tetragonal WPt<sub>4</sub> (I4/m, tetragonal) (-1.2% biaxial strain in the (110) plane) was studied in DFT (PBEsol), where its DOS near E<sub>F</sub> (about ±0.2 eV) equals 0.827 states/eV per atom, its total energy per atom referenced to zero strain equals 6.023 meV/atom and its average in-plane stress (tensile positive) equals -5.499 GPa.

tetragonal Nb<sub>2</sub>Ru (I4/mcm, tetragonal) was studied in r²SCAN+rVV10, where its DOS near E<sub>F</sub> (about ±0.2 eV) equals 0.977 states/eV per atom.

rhombohedral Sn<sub>2</sub>PSe<sub>2</sub> (R-3m, rhombohedral) (+1.6% uniaxial strain along [11-20]) was studied in r²SCAN+rVV10, where its DOS near E<sub>F</sub> (about ±0.2 eV) equals 0.219 states/eV per atom.

SrAg5 (P6/mmm) (-3% biaxial strain in the (11-20) plane) was studied in DFT (r2SCAN), where its DOS near E<sub>F</sub> (about ±0.2 eV) equals 0.391 states/eV per atom, its total energy per atom referenced to zero strain equals 12.71 meV/atom and its average in-plane stress (tensile positive) equals -3.284 GPa.